First-principles data

CdFrCl3 [Pm-3m, cubic], strained +1.5% in shear between [110] and [001] / SG4 / min. optical phonon freq. at Γ (imag. as negative) 43.93 cm^-1 / mean high-frequency relative permittivity 3.641 / static refractive index n(0) averaged over directions 1.908
Fr4IBr3 [Cmmm, orthorhombic] / hybrid DFT (HSE06) / theoretical direct gap E_g^dir 4.66 eV / theoretical band gap including spin-orbit coupling 4.33 eV / theoretical smallest same-k valence-to-conduction gap with SOC 4.33 eV
Nd3Si2S8Br [C2/c] / DFT (r2SCAN) / maximum polar LO phonon wavenumber 579 cm^-1
Ca5PtGe2 [I4/mcm] / DFT (r2SCAN) / Ge-site V_zz -8.79 ×10²¹ V/m² / quadrupole asymmetry parameter for germanium 0.99 / absolute value of the nuclear quadrupole coupling constant of germanium 41.6 MHz / highest Ge NQR frequency 6.35 MHz
VOF3 [P41, tetragonal] / r2SCAN shifted to the HSE06 gap / long-wavelength refractive index 1.78 / optical permittivity ε_opt 3.18 / n at 589 nm 1.82 / Δn (long-wavelength limit) 0.015 / Δn(589 nm) 0.015 / Abbe number 32
Sr2V3O9 [P21/c] / r2SCAN+U / elastic constant C46 1.5 GPa
AuLa2Ge [P4/mmm, tetragonal], neutral Au_i, pure-element reservoirs, 32-atom supercell / DFT (PBEsol) / formation energy E_f 0.07 eV
Fe2Co2Ge [R-3m], (0001) surface, 4.1 Å film / DFT (LDA) / D(E) averaged from about 0.2 eV below to about 0.2 eV above E_F 0.852 states/eV per atom / spin polarization near the Fermi level -12.57 % / largest local magnetic moment (spin contribution) 2.846 Bohr magnetons
HfBa2S4 [P21/m, monoclinic] / r2SCAN+rVV10 / effective mass of holes in the b direction 0.62 m0 / hole effective mass along a direction 3° from [10−1] 3.8 m0 / hole effective mass along a direction 10° from [101] 5.8 m0
O-terminated diamond (110)–Pt2Te3 interface / r2SCAN with HSE06 band edges (remark: this method failed its lab check) / electron barrier height 3.04 eV / hole barrier height 2.26 eV
La4Pd12Sn [Im-3m], 119Sn Mössbauer spectrum / DFT (r2SCAN) / tin isomer shift referenced to SnO2 or CaSnO3 1.47 mm/s / electric quadrupole splitting at the tin nucleus 0.00 mm/s
AuPd2Zr [I4/mmm, tetragonal], external pressure of 10 GPa / PET-OMat-S (machine-learned potential) / min. optical phonon freq. at Γ (imag. as negative) 129.9 cm^-1
UMn2K2S6 [C2/m, monoclinic] / DFT (r2SCAN) / density of states at the Fermi energy 0.15 per eV per atom
GaBaKF6 [P312, trigonal] / r2SCAN shifted to the HSE06 gap / long-wavelength refractive index 1.42 / optical permittivity ε_opt 2.01 / n at 589 nm 1.42 / Δn (long-wavelength limit) 0.008 / Δn(589 nm) 0.008 / Abbe number 96
Pt5Co [C2/m, monoclinic] / DFT (r2SCAN) / average volume per atom 14.8 Å^3/atom
C7H6Cl2N2S [P-1, triclinic] / r2SCAN+rVV10 / energy above the convex hull 264 meV/atom / E_coh per atom 4.73 eV atom⁻¹ / D_calc 1.71 g/cm3
Tb3CuSnS7 [P63], Ni on Sn's site, in the growth that favours it most / r2SCAN with HSE06 band edges (remark: further charges may be stable) / ΔH_f (E_F = E_VBM + E_g/2) 1.70 eV
SnNbSb [Fmmm, orthorhombic] / DFT (r2SCAN) / wavelength of the dip in R(λ) 720 nm / dip reflectivity R_dip 48 %
rhombohedral As2Te3 / HISS+SOC / theoretical electronic band gap 0.34 eV [experimental value: As2Te3 (C2/m): band gap 1.0 eV (298 K)]
Zn2ScY3 [Pmc21, orthorhombic] / DFT (r2SCAN) / 4d orbital population per Y atom (occupied states) 2.4 / mean energy of the filled yttrium 4d states measured from the Fermi level -1.39 eV / 3d orbital population per Sc atom (occupied states) 1.8 / mean energy of the filled scandium 3d states measured from the Fermi level -1.05 eV / 3d orbital population per Zn atom (occupied states) 9.9 / mean energy of the filled zinc 3d states measured from the Fermi level -7.13 eV
C14H20N2O3 [C2, monoclinic] / r2SCAN+rVV10 / 2p orbital population per C atom (occupied states) 2.8 / centre of gravity of the occupied C 2p states with respect to the top of the valence band -4.69 eV / 1s orbital population per H atom (occupied states) 0.7 / centre of gravity of the occupied H 1s states with respect to the top of the valence band -5.36 eV / 2p orbital population per O atom (occupied states) 4.6 / centre of gravity of the occupied O 2p states with respect to the top of the valence band -3.68 eV
NaKRbBr3 [P21/m, monoclinic] / r2SCAN+rVV10 / energy above the convex hull 30 meV/atom / E_coh per atom 3.11 eV atom⁻¹ / D_calc 3.16 g/cm3
Sc3Te4 [Cmmm, orthorhombic] / r2SCAN+rVV10 / net magnetic moment μ 0.00 Bohr magnetons per atom
corundum-type Ta2Mg4O9, Mg_Ta / r2SCAN with HSE06 band edges (remark: further charges may be stable) / 300 K emission peak width (FWHM) for capture of a CBM electron by the -2 charge state 0.70 eV
NbCuS3 [Pnma, orthorhombic] / DFT (r2SCAN) / formation enthalpy -0.90 eV atom⁻¹
CuPdNi14 [Amm2, orthorhombic] / DFT (r2SCAN) / nearest-neighbour Ni–Ni distance 2.44 Å / minimum Ni–Cu interatomic distance 2.48 Å / minimum Ni–Pd interatomic distance 2.49 Å
ZnBaGe [P63/mmc, hexagonal], Ge_Zn–Zn_Ge double antisite, charge: 0 / DFT (r2SCAN) / formation energy of a pair of neighbouring anti-site defects 0.80 eV
SnPd6Mo [P4/mmm, tetragonal] / DFT (r2SCAN) / net magnetic moment μ 0.22 Bohr magnetons per atom
RbKSiSe3 [C2/m] / r2SCAN+rVV10 / effective mass of holes in the b direction 1.4 m0 / hole eff. mass (4° from ab-plane normal) 1.6 m0 / hole effective mass m_h* at 4° from [100] 3.0 m0
copper dialuminide (211) [I4/mcm] on an InGaO3 (0001) [P63/mmc] substrate / r2SCAN+rVV10 (remark: this method failed a lab check: work of separation) / work of separation per unit area 2.33 J/m²
Rh2Hf [Cmmm, orthorhombic] / DFT (r2SCAN) / theoretical electronic band gap 0.00 eV
Cd2Ba5Sb4O2 [C2/m, monoclinic], positive charge carriers (holes) / HSE06+SOC / 600 K Seebeck coefficient when doped to 1e+18 carriers per cubic centimeter 58 uV/K / 600 K Seebeck coefficient when doped to 1e+19 carriers per cubic centimeter 319 uV/K / 600 K Seebeck coefficient when doped to 1e+20 carriers per cubic centimeter 162 uV/K / 600 K Seebeck coefficient when doped to 1e+21 carriers per cubic centimeter 52 uV/K